SevenNet-0 (machine-learned potential) run on WMo4Ni in P3m1, no. 156 finished: cell volume (Z = 1) = 90.64 Å³, volume per atom = 15.11 Å³
r2SCAN+rVV10 run on Li3Al3Sb4 in P-42m, no. 111 finished: cell volume (10 atoms) = 246.2 Å³
MACE-MPA-0+D3(BJ) (machine-learned potential) run on Li8SrCaB4O12 in P2/m, no. 10 finished: cell volume (26 atoms) = 268.2 Å³
DFT (r2SCAN) run on Rb3AuH5 in I4/mcm finished: cell volume (Z = 4) = 748.8 Å³